Simulation summary

Within r²SCAN, YMgZnIn in F-43m (remark: metallic, and in good metals electrons carry most of the heat) is found to have a Pugh's ratio B/G of 1.93, a longitudinal speed of sound of 4.27 km/s, a transverse speed of sound of 2.36 km/s, a mean sound velocity vm of 2.63 km/s, a TD of 279 K and an amorphous limit of the lattice thermal conductivity of 0.64 W/mK.
NiC₈H₁₂S₄ in P1̄, no. 2 was studied in r2SCAN+rVV10, where its Pugh's ratio B/G equals 1.88, its longitudinal speed of sound equals 3.39 km/s, its transverse speed of sound equals 1.89 km/s, its mean sound velocity vm equals 2.10 km/s, its TD equals 283 K and its amorphous limit of the lattice thermal conductivity equals 0.81 W/mK.
CaPd2Cu3 in P6/mmm was studied in r²SCAN (remark: metallic, and in good metals electrons carry most of the heat), where its Pugh's ratio B/G equals 2.31, its longitudinal speed of sound equals 4.86 km/s, its transverse speed of sound equals 2.55 km/s, its mean sound velocity vm equals 2.85 km/s, its TD equals 338 K and its amorphous limit of the lattice thermal conductivity equals 0.88 W/mK.
Within r²SCAN, AuY₂Se in Cmcm, no. 63 (remark: metallic, and in good metals electrons carry most of the heat) is found to have a Pugh's ratio B/G of 2.17, a longitudinal speed of sound of 4.18 km/s, a transverse speed of sound of 2.23 km/s, a mean sound velocity vm of 2.49 km/s, a TD of 257 K and an amorphous limit of the lattice thermal conductivity of 0.58 W/mK.
maricite sodium manganese(II) phosphate in Pnma, no. 62 was studied in r2SCAN+U, where its Pugh's ratio B/G equals 2.17, its longitudinal speed of sound equals 6.49 km/s, its transverse speed of sound equals 3.47 km/s, its mean sound velocity vm equals 3.87 km/s, its TD equals 512 K and its amorphous limit of the lattice thermal conductivity equals 1.5 W/mK.
SnCuCe in P6₃mc, no. 186 was studied in r²SCAN (remark: metallic, and in good metals electrons carry most of the heat), where its Pugh's ratio B/G equals 1.56, its longitudinal speed of sound equals 4.09 km/s, its transverse speed of sound equals 2.40 km/s, its mean sound velocity vm equals 2.66 km/s, its TD equals 276 K and its amorphous limit of the lattice thermal conductivity equals 0.60 W/mK.
Within r²SCAN, FeMnTaGe in F4̄3m, no. 216 is found to have a Pugh's ratio B/G of 1.83, a longitudinal speed of sound of 6.04 km/s, a transverse speed of sound of 3.39 km/s, a mean sound velocity vm of 3.78 km/s, a TD of 482 K and an amorphous limit of the lattice thermal conductivity of 1.3 W/mK.
Pt₂Pd₃Mn in Cmmm, no. 65 was studied in r²SCAN (remark: metallic, and in good metals electrons carry most of the heat), where its Pugh's ratio B/G equals 2.88, its longitudinal speed of sound equals 4.50 km/s, its transverse speed of sound equals 2.19 km/s, its mean sound velocity vm equals 2.46 km/s, its TD equals 298 K and its amorphous limit of the lattice thermal conductivity equals 0.82 W/mK.
Within r²SCAN, Ga₃AgPd₄Sr₂ in P4̄m2, no. 115 (remark: metallic, and in good metals electrons carry most of the heat) is found to have a Pugh's ratio B/G of 5.19, a longitudinal speed of sound of 3.79 km/s, a transverse speed of sound of 1.48 km/s, a mean sound velocity vm of 1.68 km/s, a TD of 184 K and an amorphous limit of the lattice thermal conductivity of 0.51 W/mK.
La5Ru3Ge2 in I213 was studied in r²SCAN (remark: metallic, and in good metals electrons carry most of the heat), where its Pugh's ratio B/G equals 3.25, its longitudinal speed of sound equals 3.77 km/s, its transverse speed of sound equals 1.76 km/s, its mean sound velocity vm equals 1.98 km/s, its TD equals 204 K and its amorphous limit of the lattice thermal conductivity equals 0.48 W/mK.
Within r²SCAN, Dy2HfS5 in Pnma is found to have a Pugh's ratio B/G of 1.84, a longitudinal speed of sound of 4.86 km/s, a transverse speed of sound of 2.73 km/s, a mean sound velocity vm of 3.04 km/s, a TD of 332 K and an amorphous limit of the lattice thermal conductivity of 0.78 W/mK.
Within r2SCAN+rVV10, InLaGeS₄ in P2₁, no. 4 is found to have a Pugh's ratio B/G of 1.53, a longitudinal speed of sound of 3.13 km/s, a transverse speed of sound of 1.85 km/s, a mean sound velocity vm of 2.05 km/s, a TD of 206 K and an amorphous limit of the lattice thermal conductivity of 0.43 W/mK.
Within r²SCAN, Sr2Pt4Si3 in I-4m2 (remark: metallic, and in good metals electrons carry most of the heat) is found to have a Pugh's ratio B/G of 3.02, a longitudinal speed of sound of 4.15 km/s, a transverse speed of sound of 1.99 km/s, a mean sound velocity vm of 2.24 km/s, a TD of 248 K and an amorphous limit of the lattice thermal conductivity of 0.62 W/mK.
MgOs3B4 in Cmcm was studied in r²SCAN (remark: metallic, and in good metals electrons carry most of the heat), where its Pugh's ratio B/G equals 1.75, its longitudinal speed of sound equals 6.36 km/s, its transverse speed of sound equals 3.62 km/s, its mean sound velocity vm equals 4.02 km/s, its TD equals 547 K and its amorphous limit of the lattice thermal conductivity equals 1.6 W/mK.
Within r²SCAN, SnAgTlF₆ in P312, no. 149 is found to have a Pugh's ratio B/G of 4.96, a longitudinal speed of sound of 2.44 km/s, a transverse speed of sound of 0.97 km/s, a mean sound velocity vm of 1.10 km/s, a TD of 122 K and an amorphous limit of the lattice thermal conductivity of 0.34 W/mK.
Within r2SCAN+rVV10, ZnNiSr₂ in R3m, no. 160 (remark: metallic, and in good metals electrons carry most of the heat) is found to have a Pugh's ratio B/G of 2.49, a longitudinal speed of sound of 3.16 km/s, a transverse speed of sound of 1.62 km/s, a mean sound velocity vm of 1.81 km/s, a TD of 172 K and an amorphous limit of the lattice thermal conductivity of 0.36 W/mK.
Within r2SCAN+rVV10, Sb₂S₃ (antimony(III) sulfide) in C2/m, no. 12 is found to have a Pugh's ratio B/G of 1.96, a longitudinal speed of sound of 2.51 km/s, a transverse speed of sound of 1.39 km/s, a mean sound velocity vm of 1.54 km/s, a TD of 150 K and an amorphous limit of the lattice thermal conductivity of 0.31 W/mK. Experimentally, Sb2S3 (phase not stated) has a Debye temperature of 310 K (80 K).
Pt₂CuF₁₂ in P1̄, no. 2 was studied in r2SCAN+rVV10, where its Pugh's ratio B/G equals 1.82, its longitudinal speed of sound equals 3.21 km/s, its transverse speed of sound equals 1.81 km/s, its mean sound velocity vm equals 2.01 km/s, its TD equals 262 K and its amorphous limit of the lattice thermal conductivity equals 0.73 W/mK.
Within r²SCAN, Th3PN3 in R-3 is found to have a Pugh's ratio B/G of 2.10, a longitudinal speed of sound of 4.53 km/s, a transverse speed of sound of 2.45 km/s, a mean sound velocity vm of 2.73 km/s, a TD of 294 K and an amorphous limit of the lattice thermal conductivity of 0.69 W/mK.
Mg5ZrPd6 in Immm was studied in r²SCAN (remark: metallic, and in good metals electrons carry most of the heat), where its Pugh's ratio B/G equals 3.32, its longitudinal speed of sound equals 4.57 km/s, its transverse speed of sound equals 2.12 km/s, its mean sound velocity vm equals 2.39 km/s, its TD equals 280 K and its amorphous limit of the lattice thermal conductivity equals 0.76 W/mK.
Within r²SCAN, SrSeO3 in P21/c is found to have a Pugh's ratio B/G of 1.94, a longitudinal speed of sound of 4.46 km/s, a transverse speed of sound of 2.47 km/s, a mean sound velocity vm of 2.75 km/s, a TD of 325 K and an amorphous limit of the lattice thermal conductivity of 0.82 W/mK.
Ga₂IrMgBa in P4/mmm, no. 123 was studied in r²SCAN (remark: metallic, and in good metals electrons carry most of the heat), where its Pugh's ratio B/G equals 1.79, its longitudinal speed of sound equals 4.32 km/s, its transverse speed of sound equals 2.44 km/s, its mean sound velocity vm equals 2.72 km/s, its TD equals 282 K and its amorphous limit of the lattice thermal conductivity equals 0.62 W/mK.
Y2Se in Cmcm was studied in r2SCAN+rVV10 (remark: metallic, and in good metals electrons carry most of the heat), where its Pugh's ratio B/G equals 1.62, its longitudinal speed of sound equals 4.73 km/s, its transverse speed of sound equals 2.75 km/s, its mean sound velocity vm equals 3.05 km/s, its TD equals 301 K and its amorphous limit of the lattice thermal conductivity equals 0.62 W/mK.
Within r²SCAN, GaMnV₂ in Immm, no. 71 (remark: metallic, and in good metals electrons carry most of the heat) is found to have a Pugh's ratio B/G of 1.48, a longitudinal speed of sound of 5.33 km/s, a transverse speed of sound of 3.17 km/s, a mean sound velocity vm of 3.51 km/s, a TD of 436 K and an amorphous limit of the lattice thermal conductivity of 1.1 W/mK.